With hybrid DFT (HSE06), we obtain for CoIrNb<sub>2</sub>Si<sub>4</sub>Zr<sub>2</sub> (space group C222) (remark: another spin order may be lower) a total magnetic moment per formula unit of 3.41 μB. Calculations on CrIP (space group R3m) with DFT-PBE (remark: another spin order may be lower) yield a total magnetic moment of 2.01 μB per formula unit. Calculations on FeB-type HfSi (space group Pnma) with r2SCAN+rVV10 yield a net magnetic moment of 0.00 μB per formula unit. Calculations on CuMnO<sub>5</sub>V (space group C2/c) with DFT (r2SCAN) yield a magnetic moment of 3.00 μB per formula unit. With DFT (r2SCAN), we obtain for RbScS2 (space group R-3m) a magnetic moment per formula unit of 0.00 μB. Calculations on CrSi<sub>2</sub> (space group P4/mmm) with WC (remark: not the ground state) yield a total magnetic moment per formula unit of 1.57 μB. Calculations on ZrFe3Ge2 (space group P63/mmc) with DFT (r2SCAN) yield a magnetic moment of 0.00 μB per formula unit. With r2SCAN+rVV10, we obtain for In31CrTe16S32 (space group Cm) (remark: the magnetic order is undecided) a total spin moment per formula unit of 3.00 μB. With r2SCANh, we obtain for C<sub>16</sub>O<sub>48</sub>SiTi<sub>7</sub> (space group P-1) a magnetic moment of 0.00 μB per formula unit. With hybrid DFT (HSE06), we obtain for Na<sub>2</sub>O<sub>3</sub>Ti (space group C2/c) a net magnetic moment of 0.00 μB per formula unit. With DFT (r2SCAN), we obtain for AgIn<sub>2</sub>Tb (space group Cmcm) (remark: 4f moments left out) a magnetic moment per formula unit of 0.00 μB. With DFT (r2SCAN), we obtain for GeIn<sub>2</sub>S (space group I-42d) a magnetic moment of 0.00 μB/formula unit.